Simulation summary

crystal; symmetry; expt.; theory; result
FeOF; P42/m; FeOF (rutile, P42/mnm): density = 4.55 g/cm³ (single crystal, X-ray density, X-ray cell); r²SCAN+U; "energy above the convex hull 2 meV atom⁻¹; volumetric mass density 4.61 g/cc"
ZnAlAsSe; R3m; -; r2SCAN; "energy above the convex hull 1 meV atom⁻¹; cohesive energy per atom 3.35 eV/atom; volumetric mass density 4.49 g/cc"
Tl5I2Cl3; C2/m; -; r²SCAN+rVV10; "energy above the convex hull 41 meV atom⁻¹; cohesive energy per atom 2.84 eV/atom; volumetric mass density 6.35 g/cc; heat of formation with spin-orbit effects included -0.892 eV/atom"
FrGdTe4; P4/nbm; -; r²SCAN+rVV10; "energy above the convex hull 0.0 meV atom⁻¹; volumetric mass density 6.50 g/cc; heat of formation with spin-orbit effects included -1.098 eV/atom"
Fe2GaO2(BO3); Pbam; -; r²SCAN+U; "energy above the convex hull 0.0 meV atom⁻¹; volumetric mass density 5.10 g/cc"
AgIn5Se4S4; P-42m; -; r²SCAN+rVV10; "energy above the convex hull 37 meV atom⁻¹; cohesive energy per atom 3.47 eV/atom; volumetric mass density 4.99 g/cc"
BaCeAgS3; Cmcm; -; r²SCAN+rVV10; "energy above the convex hull 0.0 meV atom⁻¹; cohesive energy per atom 5.07 eV/atom; volumetric mass density 5.24 g/cc"
NiTaO(PO4)2; Pnma; -; r²SCAN+U; "energy above the convex hull 129 meV atom⁻¹; volumetric mass density 4.24 g/cc; heat of formation with spin-orbit effects included -2.329 eV/atom"
PO2F; P212121; -; r²SCAN+rVV10; "energy above the convex hull 15 meV atom⁻¹; cohesive energy per atom 4.89 eV/atom; volumetric mass density 2.80 g/cc"
K3NpPu2O9; P-3m1; -; r2SCAN; "energy above the convex hull 45 meV atom⁻¹; cohesive energy per atom 5.47 eV/atom; volumetric mass density 6.98 g/cc; heat of formation with spin-orbit effects included -2.931 eV/atom"
K3ScGe2O7; P63/mmc; -; r2SCAN; "energy above the convex hull 0.0 meV atom⁻¹; cohesive energy per atom 4.95 eV/atom; volumetric mass density 3.38 g/cc"
C20H24Br2N8O6S2; P-1; -; r²SCAN+rVV10; "energy above the convex hull 221 meV atom⁻¹; cohesive energy per atom 4.70 eV/atom; volumetric mass density 1.79 g/cc"
C21H21ClO3Sn; R3; -; r²SCAN+rVV10; "energy above the convex hull 231 meV atom⁻¹; cohesive energy per atom 4.90 eV/atom; volumetric mass density 1.67 g/cc; heat of formation with spin-orbit effects included -0.125 eV/atom"
ordered Sr0.5Ca0.5MgCl4; P2/m; -; r²SCAN+rVV10; "energy above the convex hull 61 meV atom⁻¹; cohesive energy per atom 4.01 eV/atom; volumetric mass density 2.52 g/cc"
Na2Ni5O10; P-1; -; r²SCAN+U; "energy above the convex hull 19 meV atom⁻¹; volumetric mass density 4.35 g/cc"
MnSe2O5; C2/c; MnSe2O5 (ZnSe2O5 type, Pbcn): density = 4.2 g/cm³ (single crystal); r²SCAN+U; "energy above the convex hull 0.0 meV atom⁻¹; volumetric mass density 4.27 g/cc"
Li2NbI6; R-3; -; r²SCAN+rVV10; "energy above the convex hull 11 meV atom⁻¹; cohesive energy per atom 3.00 eV/atom; volumetric mass density 4.86 g/cc; heat of formation with spin-orbit effects included -0.902 eV/atom"
K2MnP2S7; P-1; -; r²SCAN+rVV10; "energy above the convex hull 0.0 meV atom⁻¹; cohesive energy per atom 3.69 eV/atom; volumetric mass density 2.39 g/cc"
RbK2TlI4; P2/m; -; r²SCAN+rVV10; "energy above the convex hull 9 meV atom⁻¹; cohesive energy per atom 2.80 eV/atom; volumetric mass density 4.12 g/cc; heat of formation with spin-orbit effects included -1.413 eV/atom"
Ac2ReO5; I4/m; -; r2SCAN; "energy above the convex hull 0.0 meV atom⁻¹; cohesive energy per atom 6.66 eV/atom; volumetric mass density 9.15 g/cc; heat of formation with spin-orbit effects included -3.044 eV/atom"
LiTl2HgCl5; Cmc21; -; r²SCAN+rVV10; "energy above the convex hull 24 meV atom⁻¹; cohesive energy per atom 2.80 eV/atom; volumetric mass density 5.60 g/cc; heat of formation with spin-orbit effects included -1.243 eV/atom"
Rb2PaPo3; C2/m; -; r²SCAN+rVV10; "energy above the convex hull 0.0 meV atom⁻¹; cohesive energy per atom 3.64 eV/atom; volumetric mass density 6.59 g/cc; heat of formation with spin-orbit effects included -0.921 eV/atom"
CuInHfSe3; Cmcm; -; r2SCAN; "energy above the convex hull 74 meV atom⁻¹; cohesive energy per atom 4.30 eV/atom; volumetric mass density 7.05 g/cc; heat of formation with spin-orbit effects included -0.926 eV/atom"
Rb2TiO3; Cmce; -; r2SCAN; "energy above the convex hull 6 meV atom⁻¹; cohesive energy per atom 5.07 eV/atom; volumetric mass density 3.71 g/cc"
C8H6N2O3; P21/c; -; r²SCAN+rVV10; "energy above the convex hull 302 meV atom⁻¹; cohesive energy per atom 5.18 eV/atom; volumetric mass density 1.72 g/cc"
calcioaravaipaite (Ca2PbAlF9); -; -; r²SCAN+rVV10; "energy above the convex hull 0.0 meV atom⁻¹; cohesive energy per atom 5.28 eV/atom; volumetric mass density 4.79 g/cc; heat of formation with spin-orbit effects included -3.767 eV/atom"
Na4CmO4; C2/m; -; r2SCAN; "energy above the convex hull 22 meV atom⁻¹; cohesive energy per atom 4.16 eV/atom; volumetric mass density 4.96 g/cc; total moment μ_tot 0.00 μB per formula unit; heat of formation with spin-orbit effects included -2.025 eV/atom"
Rb2AuNbS4; Fddd; -; r²SCAN+rVV10; "energy above the convex hull 33 meV atom⁻¹; cohesive energy per atom 4.19 eV/atom; volumetric mass density 4.30 g/cc; heat of formation with spin-orbit effects included -1.124 eV/atom"
K3MnU2Se6; C2/m; -; r²SCAN+rVV10; "energy above the convex hull 17 meV atom⁻¹; cohesive energy per atom 4.36 eV/atom; volumetric mass density 5.45 g/cc; heat of formation with spin-orbit effects included -1.483 eV/atom"
Na4Ni3MnO8; C2/m; -; r²SCAN+U; "energy above the convex hull 10 meV atom⁻¹; volumetric mass density 4.70 g/cc"
Sr3WO6; Cc; -; r2SCAN; "energy above the convex hull 0.0 meV atom⁻¹; cohesive energy per atom 6.03 eV/atom; volumetric mass density 6.29 g/cc; heat of formation with spin-orbit effects included -2.988 eV/atom"
Rb2AuInBr6; P1; -; r²SCAN+rVV10; "energy above the convex hull 52 meV atom⁻¹; cohesive energy per atom 2.92 eV/atom; volumetric mass density 4.85 g/cc; heat of formation with spin-orbit effects included -1.209 eV/atom"